Computed values

formula & space group & theory & ρ(300 K) [μΩ·cm] \\
\hline
La$_2$IrAu$_3$Ge$_4$ & P4mm & PBEsol+SOC & 31.0 \\
TaV2W3C3 & P3m1 & GGA-PBEsol & 14.4 \\